Q: What does r2SCAN with HSE06 band edges give for the sodium interstitial in tetragonal zirconia (space group P42/nmc) (at the defect's most favorable μ limit) (remark: further charges may be stable)?
A: The ΔE_f(q = +1) with the Fermi energy at the VBM is -1.58 eV and the ΔE_f(q = 0) with the Fermi energy at the VBM is 3.66 eV.

Task: estimate the HSE06 + spin-orbit coupling result for electrons in Rb2TiF6 (space group P63mc) (remark: The electrons are so heavy that they may hop rather than move in bands, which the calculation assumes).
Answer: maximum PF/τ at 300 K 3.1 ×10¹⁰ W/(m K² s), maximum PF/τ at 600 K 2.0 ×10¹⁰ W/(m K² s) and maximum PF/τ at 900 K 1.4 ×10¹⁰ W/(m K² s)

Q: What does r2SCAN give for beta-Sr2SiO4 (space group P21/c)?
A: The cell volume per atom is 14.0 Å^3/atom.

Task: estimate the r2SCAN result for Hf2Ta3Ru (space group P63/mmc).
Answer: bulk modulus K 187 GPa

Task: estimate the r2SCAN+rVV10 result for orthorhombic BaAgScSe3 (space group Pnma).
Answer: Ag–Se nearest-neighbor distance 2.62 angstrom, Sc–Se nearest-neighbor distance 2.68 angstrom and Ba–Se nearest-neighbor distance 3.22 angstrom

Q: What does r2SCAN give for Ca2InGe2 (space group P4/mbm)?
A: The volume-normalised absorption cross-section of a small spherical particle in water over 400–700 nm is 15 μm²/μm³ and the volume-normalised absorption cross-section of a small spherical particle in water over 700–1350 nm is 6.8 μm²/μm³.

Task: estimate the r2SCAN result for trigonal Mg3Cd2ZnS6 (space group P3m1).
Answer: bulk modulus K 62 GPa

Q: What does r2SCAN give for hexagonal Zr3Rh2PdZn3 (space group P-62m)?
A: The average Zr Bader charge is 1.61 e, the average Rh Bader charge is -1.66 e, the average Pd Bader charge is -1.07 e and the average Zn Bader charge is -0.15 e.

Task: estimate the r2SCAN result for orthorhombic NbVPd8 (space group Cmmm).
Answer: minimum optical phonon frequency ω_min at the Γ point (imaginary modes negative) 82.63 cm^-1

Task: estimate the r2SCAN+rVV10 result for monolayer WSi2N4 on WSi2(110).
Answer: energy per unit area to separate the interface into unrelaxed slabs 0.391 J m⁻², vertical separation d_z at the interface 3.51 angstrom, contact work function 4.34 eV and vacuum level with the sheet relative to that without it -0.457 eV

Task: estimate the r2SCAN result for the cadmium vacancy adjacent to chlorine incorporated on the tellurium sublattice in zinc-blende cadmium telluride (space group F-43m).
Answer: lowest energy found relative to the nearest-neighbour configuration for defects 5.44 Å apart in charge state -1 0.45 eV

Q: What does r2SCAN give for NiRhCu2 (space group P4mm)?
A: The DOS at E_F is 0.59 per eV per atom.